DFT results

ScVB4 (#71) by PBEsol → lowest optical phonon at the zone centre (negative if imaginary) 303.3 cm⁻¹, electron-phonon coupling constant λ 0.103, electrons' mean free path at 300 K 26.83 nm
ordered ZnS0.75Te0.25 (#160), under uniaxial strain of -1.5% in the [0001] direction by Stillinger-Weber (force field) → lowest optical phonon at the zone centre (negative if imaginary) 57.82 cm⁻¹
ordered GeSe1.5S0.5 (#42) by PBEsol → lowest optical phonon at the zone centre (negative if imaginary) -82.69 cm⁻¹
HfTa3C2As2 (P3m1) by PBEsol → lowest optical phonon at the zone centre (negative if imaginary) 85.37 cm⁻¹, resistivity from phonons at 300 K (in the basal plane) 18.62 μΩ cm, resistivity from phonons at 300 K (along c) 16.85 μΩ cm, electron-phonon coupling constant λ 0.324, electrons' mean free path at 300 K 10.54 nm
VWPt2 (Cmmm) by PBEsol → lowest optical phonon at the zone centre (negative if imaginary) 82.71 cm⁻¹, electron-phonon coupling constant λ 0.501, electrons' mean free path at 300 K 5.373 nm
BeAg2GeTe3Se (#1), (001) in-plane biaxial strain of -1.5% by HSE06 → lowest optical phonon at the zone centre (negative if imaginary) 31.97 cm⁻¹
Hg2Zn3S2Te3 (#160), biaxially strained by +1% in the (10-10) plane, cell otherwise fixed by Stillinger-Weber (force field) → lowest optical phonon at the zone centre (negative if imaginary) 29.58 cm⁻¹
TeSe3O8 (#40), under uniaxial strain of -1% in the [010] direction by PET-OMat-S+D3(BJ) (machine-learned potential) → lowest optical phonon at the zone centre (negative if imaginary) -51.39 cm⁻¹